First-principles data

Task: estimate the r²SCAN + spin-orbit coupling result for TiNF [Pmmn].
Answer: valence spin splitting 0.00 meV, valence spin splitting coefficient α 0.00 eV Å, conduction spin splitting 0.00 meV and conduction spin splitting coefficient α 0.00 eV Å

Task: estimate the r²SCAN + spin-orbit coupling result for C24H16O4 [C2].
Answer: valence spin splitting 0.00 meV and conduction spin splitting 0.00 meV

Q: What does r²SCAN + spin-orbit coupling give for BiAc3Cs4S8 [R-3m]?
A: The valence spin splitting is 0.00 meV, the valence spin splitting coefficient α is 0.00 eV Å, the conduction spin splitting is 0.00 meV and the conduction spin splitting coefficient α is 0.00 eV Å.

Q: What does r²SCAN + spin-orbit coupling give for KTlAl2Cl8 [R-3]?
A: The valence spin splitting is 0.00 meV, the valence spin splitting coefficient α is 0.00 eV Å, the conduction spin splitting is 0.00 meV and the conduction spin splitting coefficient α is 0.00 eV Å.

Task: estimate the r²SCAN + spin-orbit coupling result for CuCs3TeS9 [Cmce].
Answer: valence spin splitting 0.00 meV, valence spin splitting coefficient α 0.00 eV Å, conduction spin splitting 0.00 meV and conduction spin splitting coefficient α 0.00 eV Å

Task: estimate the r²SCAN + spin-orbit coupling result for BiBa3Na3As2 [P-62m].
Answer: valence spin splitting 0.00 meV and conduction spin splitting 0.00 meV

Task: estimate the r²SCAN + spin-orbit coupling result for BiAu2Na4As [Amm2].
Answer: valence spin splitting 18 meV, conduction spin splitting 18 meV and conduction spin splitting coefficient α 0.31 eV Å

Q: What does r²SCAN + spin-orbit coupling give for TlRbCl2F2 [Cmcm]?
A: The valence spin splitting is 0.00 meV, the valence spin splitting coefficient α is 0.00 eV Å, the conduction spin splitting is 0.00 meV and the conduction spin splitting coefficient α is 0.00 eV Å.

Q: What does r²SCAN + spin-orbit coupling give for GaSI [Pca21]?
A: The valence spin splitting is 25 meV, the valence spin splitting coefficient α is 0.32 eV Å, the conduction spin splitting is 0.00 meV and the conduction spin splitting coefficient α is 0.16 eV Å.

Task: estimate the r²SCAN + spin-orbit coupling result for Na2CaThSe4 [P2/m].
Answer: valence spin splitting 0.00 meV, valence spin splitting coefficient α 0.00 eV Å, conduction spin splitting 0.00 meV and conduction spin splitting coefficient α 0.00 eV Å

Task: estimate the r²SCAN + spin-orbit coupling result for ZnCaSrF6 [P-31c].
Answer: valence spin splitting 0.00 meV, valence spin splitting coefficient α 0.00 eV Å, conduction spin splitting 0.00 meV and conduction spin splitting coefficient α 0.00 eV Å

Q: What does r²SCAN + spin-orbit coupling give for Al2Se3 [Cc]?
A: The valence spin splitting is 14 meV, the valence spin splitting coefficient α is 0.18 eV Å and the conduction spin splitting is 0.00 meV.

Task: estimate the r²SCAN + spin-orbit coupling result for C9H12BNO4 [P21].
Answer: valence spin splitting 0.00 meV and conduction spin splitting 0.00 meV

Q: What does r²SCAN + spin-orbit coupling give for HgC4N2H4Cl2 [C2/m]?
A: The valence spin splitting is 0.00 meV, the valence spin splitting coefficient α is 0.00 eV Å, the conduction spin splitting is 0.00 meV and the conduction spin splitting coefficient α is 0.00 eV Å.

Q: What does r²SCAN + spin-orbit coupling give for C2H14N2O6P2 [P21/c]?
A: The valence spin splitting is 0.00 meV, the valence spin splitting coefficient α is 0.00 eV Å, the conduction spin splitting is 0.00 meV and the conduction spin splitting coefficient α is 0.00 eV Å.

Q: What does r²SCAN + spin-orbit coupling give for ZnTiF6·6H2O [R-3]?
A: The valence spin splitting is 0.00 meV, the valence spin splitting coefficient α is 0.00 eV Å, the conduction spin splitting is 0.00 meV and the conduction spin splitting coefficient α is 0.00 eV Å.